Simulation summary

[r2SCAN] Mn3Pd (Pm-3n), (211) surface plane: surface formation energy = 1.6 J m⁻²
[r2SCAN+rVV10] Fm-3m NaI(100) on Fm-3m BaS(100), fit 2: interfacial work of separation = 0.243 J m⁻², smallest cross-interface atomic separation = 2.85 Å, interface dipole (ID) = 0.196 eV
[r2SCAN] AmSiBO5 (P31): atomization energy per atom = 6.46 eV atom⁻¹, crystallographic density D_x = 6.77 g/cm3, ΔH_f (incl. SOC) = -3.054 eV atom⁻¹
[r2SCAN] antiperovskite Li3OBr (Pm-3m): B/G ratio = 1.33, longitudinal sound velocity v_L = 5.83 km/s, S-wave velocity V_S = 3.57 km/s, v_m = 3.94 km/s, Debye temp. = 508 K, theoretical minimum κ_L = 1.4 W/(m K)
[r2SCAN+rVV10] C5H6OS (P21/c): ΔE_f = -0.1 eV atom⁻¹
[r2SCAN with HSE06 band edges] Ba4B2ON4 (Cmce), V_N (remark: further charges may be stable): E_ZPL (hole capture, initial charge 0) = 3.17 eV, relaxation energy E_rel (hole capture, initial charge 0) = 0.85 eV, mean energy of the phonons coupled to hole capture by a centre of charge 0 = 56 meV, classical hole capture barrier (q = 0) = 1.57 eV, PL peak position for radiative hole capture by the 0 charge state = 2.31 eV, full width at half maximum of the emission band at 300 K for hole capture at charge 0 = 0.58 eV
[Boltzmann equation in PET-MAD, on a structure that the potential relaxed and DFT didn't, with Na's mass set to 39.1] Na4Cu2O3 (Cmcm), temperature: 300, mass of: Na, mass: 39.1: average lattice thermal conductivity at 300 K from the Boltzmann transport equation (machine-learned potential, mass of one element changed) = 3.48 W/(m K), lattice thermal conductivity along the most conductive direction at 300 K from the Boltzmann transport equation (machine-learned potential, atomic mass of one element changed) = 3.91 W/(m K), smallest eigenvalue of κ_lat (MLIP, phonon BTE, T = 300 K, one element's mass altered) = 3.03 W/(m K), ratio of maximum to minimum directional lattice thermal conductivity at 300 K from the Boltzmann transport equation with a machine learning potential and a modified atomic mass for one element = 1.29, MLIP-BTE mean phonon thermal conductivity κ_ph at 300 K with no isotopic disorder and the atomic mass of one element replaced = 3.49 W/(m K), average phonon linewidth-to-frequency ratio at 300 K from the Boltzmann transport equation using a machine-learned potential with the mass of one element altered = 2.85 %
[HSE06 with spin-orbit coupling] Cs3RbPb5Po(CO3)4F4 (R3m): E_g (HSE06+SOC) = 1.05 eV, VB-edge spin splitting Δ_v from HSE06 = 1068 meV, valence-band-edge valley splitting calculated with HSE06 = 1068 meV, offset of the smallest direct gap above the band gap from the HSE06 hybrid functional with spin-orbit interaction = 0.00 eV
[r2SCAN+U] hexagonal cesium nickel fluoride, at T = 300 K: third-order force as a percentage of the second-order force for classical thermal displacements = 26, percent of heat-carrying phonon scattering due to four-phonon processes = 25, coherence contribution to lattice thermal conductivity in percent = 4
[r2SCAN+U] copper(I) perrhenate (I-4), (100) surface plane: surface IP = 6.6 eV
[r2SCAN0] Rb2KBa2W2O8(AsO4) (P-1): static relative permittivity = 7
[PBEsol] MgBe4S2Se3 (Imm2): calculated energy band gap = 2.3 eV
[HSE06] antifluorite Li2Se (Fm-3m): calculated smallest direct band-gap energy E_g,dir = 4.37 eV
[r2SCAN+SOC] ScCo5Ga7 (Imm2): spin-only magnetisation = 0.41 T
[r2SCAN+rVV10] KLaNb2O7 (Amm2): elastic shear modulus = 40 GPa, E-modulus = 103 GPa
[HSE06] Cu2PdSn (Pmn21), V_Sn (q = 0), relative to the pure elements, supercell of 32 atoms (remark: doubtful: it includes the strain energy of another functional's geometry): formation energy E_f = 1.9 eV
[r2SCAN+rVV10] Cs2NbBr6 (Fm-3m): principal component of the electric field gradient at the cesium site = -1.11 ×10²¹ V/m², electric field gradient asymmetry η at the cesium nucleus = 0.00, magnitude of the Cs quadrupole coupling constant = 0.092 MHz, highest NQR transition frequency for Cs = 0.020 MHz, principal component of the electric field gradient at the niobium site = -13.9 ×10²¹ V/m², electric field gradient asymmetry η at the niobium nucleus = 0.00
[r2SCAN with HSE06 band edges] SrGa2Ge2O8 (P21/c), Mg_Ga, crystallographic site 4e, x/a = 0.43, y/b = 0.08, z/c = 0.73: number of unpaired electrons in the +1 charge state = 2, number of unpaired electrons in the 0 charge state = 1, number of unpaired electrons in the -1 charge state = 0.00
[LDA] PoCl2 (P4/mmm), initially P4/mmm: elastic tensor component C44 = -2.18 GPa
[r2SCAN] calcium tellurite (P21): hole effective mass m_h* at 17° from the (100) normal = 4.1 m_e, hole effective mass along b = 4.8 m_e, m_h* (17° from c) = 8.6 m_e
[r2SCAN and r2SCAN+rVV10] WO(SO4)2 (P21/c): highest polar LO phonon frequency = 1436 1/cm
[r2SCAN] TaRhZn (P63/mmc): ε″ (interband, 0.5 eV) = 31, ε″ (interband, 0.75 eV) = 31, ε″ (interband, 1 eV) = 28, ε″ (interband, 1.25 eV) = 31, ε″ (interband, 1.5 eV) = 32, ε″ (interband, 2 eV) = 22
[r2SCAN] ZnO(0001) with a ZrNi3 overlayer: interfacial energy γ = -1.49 J m⁻²
[OFR2] SrHg2Si2 (I4/mmm): ΔE_f = -0.1 eV atom⁻¹